Simulation summary

We ran PBEsol on TiNbO4 (space group I-4m2) (+2% uniaxial strain along [001]) and found that its volume is 12 Å³/atom. We ran HSE06+D3 on monoclinic AuCl3 (space group P2_1/c) (under uniaxial strain of -1.5% in the [100] direction) and found that its longest distance from Cl to its first shell of neighbours is 2.345 Å and its mean transverse strain is 0.309 %.